First-principles data

Within r2SCAN+rVV10, FeHfI₃Cl₃ (space group Pmn2₁, No. 31) is found to have a cell volume of 509.0 Å³, a number of atoms in the cell of 16 and a volume per atom of 31.81 Å³.
BeAg₂SnSe₄ (space group I4̄, No. 82) was studied in SOGGA, where its cell volume equals 376.5 Å³, its number of atoms in the cell equals 16 and its volume per atom equals 23.53 Å³.
MoTc₂Ge (space group P4₂/mmc, No. 131) was studied in r2SCAN, where its cell volume (Z = 2) equals 115.8 Å³.
Within r2SCAN, Hf3Te (space group I-4) is found to have a cell volume (32 atoms) of 703.9 Å³.
Within r2SCAN+U+rVV10, Mn₂F₅ (space group P2₁, No. 4) is found to have a cell volume (14 atoms) of 170.5 Å³.
AlAg (space group R3̄m, No. 166) was studied in PBE, where its cell volume (hexagonal axes) equals 102.9 Å³ and its number of formula units Z equals 3.
Within PBEsol, Sr2IrNi (space group R3m) is found to have a cell volume (hexagonal axes) of 355.5 Å³ and a number of atoms in the cell of 12.
Au₂ScInO₄ (space group R3̄m, No. 166) was studied in r2SCAN+rVV10, where its cell volume (hexagonal axes, 24 atoms) equals 338.4 Å³.
Al₄HfZrC₅ (space group R3m, No. 160) was studied in MACE-MPA-0 (machine-learned potential), where its cell volume (hexagonal axes, Z = 3) equals 398.6 Å³.
Within r2SCAN, MnAuS₂ (space group R3̄m, No. 166) is found to have a cell volume (hexagonal axes, Z = 3) of 241.1 Å³.
Within r2SCAN+rVV10, TiVWCo (space group Imm2, No. 44) is found to have a cell volume (8 atoms) of 108.1 Å³.
Within LDA, half-Heusler lithium zinc arsenide (space group F4̄3m, No. 216) is found to have a cell volume of 195.4 Å³ and a number of atoms in the cell of 12.
Zn₂NCl (space group P4̄m2, No. 115) was studied in r2SCAN+rVV10, where its cell volume (Z = 1) equals 63.56 Å³.
NbV5 (space group P-3m1) was studied in PBEsol, where its cell volume equals 82.44 Å³ and its number of formula units Z equals 1.
MgZnO₂ (space group P4̄m2, No. 115) was studied in r2SCAN, where its cell volume equals 47.28 Å³ and its number of formula units Z equals 1.
Within HSE06, Cu₂GaAl₃ (space group P4̄m2, No. 115) is found to have a cell volume (6 atoms) of 95.57 Å³ and a volume per atom of 15.93 Å³.
Fe6Cr2MoMn3 (space group Immm) was studied in PBEsol, where its cell volume equals 268.7 Å³, its number of atoms in the cell equals 24 and its volume per atom equals 11.20 Å³.
Within r2SCAN, Tc₃N (space group P6₃/mmc, No. 194) is found to have a cell volume of 95.52 Å³ and a number of formula units Z of 2.
Within r2SCAN+rVV10, MgTaCo₂ (space group P4/mmm, No. 123) is found to have a cell volume (4 atoms) of 56.64 Å³.
Within rVV10, orthorhombic vanadium pentoxide (space group Pmmn, No. 59) is found to have a cell volume (14 atoms) of 180.3 Å³ and a volume per atom of 12.88 Å³.
Within HSE06, BaMgNa₂V₂O₈ (space group P3̄, No. 147) is found to have a cell volume of 187.2 Å³, a number of formula units Z of 1 and a volume per atom of 13.37 Å³.
Within HSE12s, Ba₂Ca₈ZnCd (space group I4/mmm, No. 139) is found to have a cell volume of 1008 Å³ and a number of atoms in the cell of 24.
YPd₂Al (space group Fm3̄m, No. 225) was studied in r2SCAN, where its cell volume (Z = 4) equals 287.5 Å³.
L12 ScPt3 (space group Pm-3m) was studied in r2SCAN, where its cell volume (4 atoms) equals 63.00 Å³.
Within r2SCAN, LiNi₂Ga₃ (space group P3̄m1, No. 164) is found to have a cell volume (6 atoms) of 73.44 Å³.
KBa₂Nb₃O₁₀ (space group Amm2, No. 38) was studied in r2SCAN, where its cell volume (32 atoms) equals 461.4 Å³.
Within r2SCAN, Cs₁₀AgCu₄Nb₄SbTe₂₀ (space group C2, No. 5) is found to have a cell volume of 3292 Å³ and a number of formula units Z of 2.
LuRu3B2 (space group P6/mmm) was studied in r2SCAN, where its cell volume equals 77.10 Å³, its number of atoms in the cell equals 6 and its volume per atom equals 12.85 Å³.
Within PBEsol, In₄PAs₃ (space group P4̄m2, No. 115) is found to have a cell volume of 220.2 Å³ and a number of formula units Z of 1.
Mg₄Ti₃VN₈ (space group R3̄m, No. 166) was studied in PBEsol, where its cell volume (hexagonal axes) equals 455.5 Å³, its number of atoms in the cell equals 48 and its volume per atom equals 9.490 Å³.
Within SevenNet-l3i5 (machine-learned potential), In₅Sn (space group R32, No. 155) (remark: doubtful: it relaxed to a cell whose proportions differ from the given one's by over 8%) is found to have a cell volume (hexagonal axes, 18 atoms) of 498.8 Å³.
Within r2SCAN, CaGa₂WTe₆ (space group P1̄, No. 2) is found to have a cell volume of 1319 Å³ and a number of atoms in the cell of 40.